According to r²SCAN and r²SCAN+rVV10, InSbS₃ (space group C2/m, no. 12) (remark: has imaginary modes) has an electronic permittivity of 8.26, a refractive index of 2.87, a birefringence of 0.599, a reflectance below the gap of 0.234, an electronic polarisability of 20.6 Å³ per formula unit and a highest polar longitudinal frequency of 324 cm-1.
At the r2SCAN level, CaCoPt₄AuSn (space group P4/mmm, no. 123) shows a largest atomic moment of 2.07 μB, a magnetisation of 0.00 T, a size of the spin polarisation at Fermi level of 0.00 % and a lead of parallel spins over the best other order of -39 meV per magnetic atom.
According to r2SCAN, MoCu₃S₄ (space group P4̄3m, no. 215) (on the lattice of MoCu3Se4) has a bulk modulus of 29 GPa.
At the r²SCAN+SOC level, holes in the valence band of CsDyS₂ (space group R3̄m, no. 166) shows a Seebeck coefficient at 900 K (doping 1e+18 per cm³) of 750 μV/K, a Seebeck coefficient at 900 K (doping 1e+19 per cm³) of 552 μV/K, a Seebeck coefficient at 900 K (doping 1e+20 per cm³) of 358 μV/K and a Seebeck coefficient at 900 K (doping 1e+21 per cm³) of 190 μV/K.
According to r²SCAN+SOC, Ti3Au4In (space group P4/mmm) has a spin magnetisation of 0.30 T.
At the r2SCAN level, the (0001) face of AlSiTe (space group R3̄m, no. 166) shows a surface ionization energy of 5.06 eV.
According to r²SCAN+rVV10 shifted to the HSE06 gap, Ca₂PbI₆ (space group R3̄m, no. 166) has a refractive index at long wavelengths of 2.13, an electronic permittivity of 4.56, a refractive index at 589 nm of 2.24, a birefringence at long wavelengths of 0.022, a birefringence at 589 nm of 0.031 and a Abbe number of 14.
According to r²SCAN+U, Cs₄NiO₄ (space group I4̄, no. 82) has a volume of 24.5 Å³/atom.
According to r2SCAN, 6H-perovskite Ba₃CaRu₂O₉ has a density of 6.01 g/cm³.
At the the study of doping limits (r²SCAN+rVV10, against HSE06's band edges) level, PbSn2GeTe4 (space group R3m) shows a p-type doping limit above the valence-band top of -0.28 eV and a n-type doping limit below the conduction-band bottom of 0.62 eV.
At the PET-OMAD-S (machine-learned potential) level, Pd2Au5Ag2 (space group C2/m) shows a bulk modulus of 156 GPa.
At the r2SCAN level, SrZrPt (space group P4/nmm, no. 129) shows a permittivity at 633 nm (ε1) of -0.74 and a permittivity at 633 nm (ε2) of 18.
At the r²SCAN+rVV10 level, CsAgRuCl₆ (space group C2, no. 5) shows a Neel temperature of 14 K, a mean field temperature of 27 K, a Curie Weiss temperature of -29 K, a magnon bandwidth of 7.4 meV, a fastest magnon speed of 6.0 km/s and a slowest magnon speed of 0.97 km/s.
At the TPSSh level, PdPt3Ag2S6 (space group C2/m) shows a volume of 18.7 Å³/atom.
At the r²SCAN+U level, YCu₃O₄ (space group Pm3̄n, no. 223) shows a unscreened plasma energy of free electrons of 2.03 eV, a lowest plasmon of 1.32 eV, a width of clear window above plasmon of 1.22 eV, a sunlight absorbed by an opaque piece of 74 %, a daylight through a 10 nm film of 92 % and a mean interband ε2 from 800 to 2500 nm of 3.3.
According to HSE06, KBaNbSe₄ (space group P2₁/m, no. 11) has a calculated band gap of 2.45 eV.